First-principles data

When the (100) Ti₂Te surface (No. 62) is calculated with DFT (PBEsol), the surface formation energy is 1.1 J m⁻².
We ran r2SCAN meta-GGA on the (101̄6) YCu₂Zn surface (No. 194) and found that its surface formation energy is 1.4 J m⁻².